1. Ba₂HI₂Cl in P4̄m2: r²SCAN+rVV10 I quadrupolar asymmetry parameter ηQ 0.25, magnitude of the I quadrupole coupling constant 82.3 MHz, max. NQR freq. (I) 24.4 MHz, Vzz at the Cl nucleus 0.74 ×10²¹ V/m², Cl quadrupolar asymmetry parameter ηQ 0.00, magnitude of the Cl quadrupole coupling constant 1.47 MHz
2. potassium cadmium telluride (K₆CdTe₄) in P6₃mc: r²SCAN+rVV10 and r²SCAN (remark: signs depend on the cell's orientation) e15 coefficient 0.02 C/m², e31 coefficient 0.14 C/m², e33 coefficient -0.46 C/m²
3. MgCd₂TeO₆ in P2₁/c: DFT-r2SCAN Cd 4d orbital occupancy per atom 9.9, VBM-referenced center of mass of the occupied Cd 4d partial DOS -6.26 eV, Te 5s orbital occupancy per atom 0.7, VBM-referenced center of mass of the occupied Te 5s partial DOS -9.36 eV, Te 5p orbital occupancy per atom 1.2, VBM-referenced center of mass of the occupied Te 5p partial DOS -5.23 eV
4. intermetallic HfCuAu₄ in C2/m: DFT-r2SCAN absorption cross section per particle volume (C_abs/V) for a small sphere immersed in water, 400 to 700 nm 14 μm²/μm³, absorption cross section per particle volume (C_abs/V) for a small sphere immersed in water, 700 to 1350 nm 8.4 μm²/μm³
5. La₃PdAu₂Hg₂In in Amm2: DFT-r2SCAN Au 5d orbital occupancy per atom 9.5, centroid of the occupied Au 5d PDOS (EF = 0) -5.05 eV, Hg 5d orbital occupancy per atom 9.9, centroid of the occupied Hg 5d PDOS (EF = 0) -7.59 eV, In 5s orbital occupancy per atom 1.3, centroid of the occupied In 5s PDOS (EF = 0) -5.55 eV
6. Mg2Pt2In in Immm: DFT-r2SCAN 44 component of the elastic stiffness tensor in Voigt notation 17.5 GPa, 55 component of the elastic stiffness tensor in Voigt notation 32.8 GPa, 66 component of the elastic stiffness tensor in Voigt notation 46.6 GPa
7. intermetallic LaNiRhIn₂ in P4/nmm: DFT-r2SCAN width of the hyperbolic frequency range 0.00 eV, mean imaginary part of the interband dielectric function from 800 to 2500 nm 39
8. Na4NiI6F in Cm: r²SCAN+U+rVV10 mh* at 6° from [101] 4.5 m_e, mh* at 3° from [101̄] 12 m_e, b-axis hole effective mass 18 m_e
9. scandium zirconium nitride (Sc₂ZrN₃) in Immm: DFT-r2SCAN E_form -2.15 eV/atom
10. aluminum telluride (Al₂Te₅) in C2/m, on the lattice of Tl2Te5: DFT-r2SCAN near-Fermi-level density of states (DOS, window half-width ≈ 0.2 eV) 0.319 states/eV per atom
11. vanadium fluoride (V₆F₁₃) in P1̄: r²SCAN+U mean atomic volume 14.1 Å3/atom
12. yttrium nitride (Y₃N₂) in R3̄m: r²SCAN+rVV10 interlayer slip barrier per unit area 3.57 meV/Å^2, sliding energy barrier (higher value if there are two interlayer gaps) 3.57 meV/Å^2
13. Co3Al in Fm-3m: DFT-r2SCAN reflectance at 450 nm 51 %, reflectance at 550 nm 63 %, reflectance at 633 nm 77 %, reflectance at 650 nm 77 %
14. CrBAsO in Pmc2₁: DFT-r2SCAN magnetic moment per atom 0.00 Bohr magnetons per atom
15. body-centered cubic W(110)/orthorhombic Ca₃SiO(110) interface, coincidence cell 3: r²SCAN+rVV10 (remark: this method failed a lab check: work of separation) separation work 2.07 J/m2
16. radium calcium uranium oxide (Ra₄CaU₃O₁₂) in C2/m: r²SCAN+U magnetic moment per atom 0.00 Bohr magnetons per atom
17. magnesium mercury sulfide (Mg₂HgS₃) in Fdd2: MACE-MPA-0 (machine-learned potential) incompressibility 54 GPa
18. Sc₄InC₂S in P6̄m2: DFT-r2SCAN C 2p orbital occupancy per atom 3.5, centroid of the occupied C 2p PDOS (EF = 0) -1.91 eV, S 3p orbital occupancy per atom 4.8, centroid of the occupied S 3p PDOS (EF = 0) -3.99 eV
19. Co₂(TeO₃)Cl₂ in P2₁/m: r²SCAN+U+rVV10 Vzz at the Te nucleus -45.5 ×10²¹ V/m², Te quadrupolar asymmetry parameter ηQ 0.11
20. magnesium indium chromium sulfide (MgInCrS₄) in Imma: DFT-r2SCAN rate of change of the band gap with pressure 3.6 meV/GPa, calculated bandgap volume deformation potential αV -0.28 eV, calculated derivative of the smallest direct gap with respect to ln V -1.15 eV, d ln M/d ln V 0.37, bulk modulus (K) 78.4 GPa
21. Hf₄C₂BiS in P6̄m2: DFT-r2SCAN resistivity–mean free path product along the worst axis 50.6 ×10⁻¹⁶ Ω m²
22. C14H14N4O6 in P-1: r²SCAN+rVV10 density of states effective mass for electrons 4.4 m_e, 300 K effective density of conduction-band states NC 2.3e+20 cm⁻³, ΔE to next CB 0.09 eV, effective hole mass 18 m_e, mdh* 15 m_e, Nv at 300 K 1.4e+21 cm⁻³
23. strontium calcium arsenide (Sr₂CaAs₂) in P3̄m1: r²SCAN+rVV10 shifted to the HSE06 gap calculated absorption onset relative to the band gap 0.64 eV, photon energy at which the direct absorption coefficient reaches 10 μm⁻¹ 1.99 eV, 589 nm absorption coefficient due to k-conserving transitions 16 per μm, ideal solar cell efficiency η (thickness L = 0.5 μm, direct absorption) 20.5 %
24. zinc scandium fluoride (ZnSc₂F₈) in C2/m: DFT-r2SCAN bulk/shear modulus ratio 2.17, longitudinal wave velocity 6.10 km/s, sound velocity vT (shear mode) 3.26 km/s, mean acoustic wave velocity 3.64 km/s, θ_Debye 472 K, minimum lattice contribution to the thermal conductivity 1.3 W m-1 K-1
25. uranium nickel germanide (UNiGe) in Pnma: DFT-r2SCAN mean atomic volume 17.9 Å3/atom
26. intermetallic Y₃RuRh₂ in P4/mmm: DFT-r2SCAN reflectance at 450 nm 37 %, reflectance at 550 nm 42 %, reflectance at 633 nm 51 %, reflectance at 650 nm 52 %
27. yttrium iron ruthenium boride (YFeRuB₂) in I4̄m2: DFT-r2SCAN B 2p orbital occupancy per atom 2.5, centroid of the occupied B 2p PDOS (EF = 0) -3.28 eV
28. magnesium zirconium carbide (Mg₃₁ZrC₄₈) in Cm: DFT-r2SCAN crystallographic density Dx 2.71 g/cm^3, energy above the lowest-energy combination of other phases 138 meV per atom, cohesive energy (E_coh) 5.19 eV/atom
29. intermetallic NiIr₃ in I4/mmm: r²SCAN + spin-orbit coupling magnetic anisotropy constant K 3.75 MJ/m³, magnetocrystalline energy 1.3 meV per magnetic atom, magnetic anisotropy field HK 35 T, magnetic hardness parameter 8.16, theoretical (BH)_max 14 kJ/m³, spin magnetization μ₀M 0.27 T
30. TaNbCN in Pmm2, on the lattice of TaWCN: r²SCAN-L near-Fermi-level density of states (DOS, window half-width ≈ 0.2 eV) 0.523 states/eV per atom, average electron speed at the Fermi level 3.796 10⁵ m/s
31. CsLiSO₄ in Pnma, Mg-on-Li substitution, in the growth that favours it most: r²SCAN with HSE06 band edges (remark: The perfect crystal gains by a distortion that a defect or a carrier set off in another calculation, so it is probably unstable at 0 K, and these numbers are for the undistorted form) formation energy (EF = Eg/2) 0.78 eV
32. Cd2TeSe in I-42d, (110) surface, ending in Cd over TeSe: r²SCAN+rVV10 surface formation energy 0.41 J/m2